First-principles data

| formula | symmetry | method | magnetocrystalline energy [meV per magnetic atom] | μ₀M_spin [T] |
|---|---|---|---|---|
| YCrBr6 (yttrium chromium bromide) | C2, No. 5 | r2SCAN with spin–orbit coupling | 0.011 | 0.14 |